Calculated properties

Within r2SCAN with HSE06 band edges, neodymium substituting for calcium in CaIn2F8 in #12 (remark: 4f levels left out) is found to have a trap level Et − Ev (1+/0) of 5.77 eV and a trap depth Ec − Et (1+/0) of 1.13 eV.

Within r2SCAN with HSE06 band edges, indium on the copper site in AgCuIn2S4 in #121 (remark: further charges may be stable) is found to have a trap level Et − Ev (2+/1+) of 1.02 eV, a trap depth Ec − Et (2+/1+) of 0.06 eV, a trap level Et − Ev (1+/0) of 1.07 eV and a trap depth Ec − Et (1+/0) of 0.01 eV.

The scandium-aluminum pair (Sc_{Hf}–Al_{Zr}) in HfZrO4 in #7 (compositionally ordered alloy) was studied in PBE0 (remark: the host may rearrange around Al_Zr–Sc_Hf(0); Al_Zr–Sc_Hf can rearrange into a lower defect), where its trap level Et − Ev (0/2−) equals 1.88 eV.

Within r2SCAN with HSE06 band edges, molybdenum on the nitrogen site in Mg3MoN4 in #31 (Wyckoff site 2a, x = 0, y = 0.83, z = 0.14) (remark: further charges may be stable) is found to have a trap level Et − Ev (1−/2−) of 4.00 eV and a trap depth Ec − Et (1−/2−) of 0.25 eV.

Within HSE06, cobalt substituting for germanium in pseudowollastonite-type BaGeO3 (8f (0.12, 0.46, 0.25)) is found to have a trap level Et − Ev (1+/0) of 0.58 eV, a trap depth Ec − Et (1+/0) of 4.84 eV, a trap level Et − Ev (0/1−) of 2.17 eV, a trap depth Ec − Et (0/1−) of 3.25 eV, a trap level Et − Ev (1−/2−) of 4.56 eV and a trap depth Ec − Et (1−/2−) of 0.86 eV.

Within r2SCAN with HSE06 band edges, Ag vacancy in AgInS2 in Pna21 is found to have a trap level Et − Ev (0/1−) of 0.08 eV and a trap depth Ec − Et (0/1−) of 1.52 eV.

Zn on Ga's site next to a vacancy of O in beta-Ga2O3 in C2/m was studied in PBE0, where its trap level Et − Ev (1+/1−) equals 3.54 eV.

A silicon vacancy in BeSiAsP in #24 was studied in HSE06 (remark: further charges may be stable), where its trap level Et − Ev (2+/1+) equals 0.18 eV, its trap depth Ec − Et (2+/1+) equals 1.34 eV, its trap level Et − Ev (1+/0) equals 0.66 eV and its trap depth Ec − Et (1+/0) equals 0.87 eV.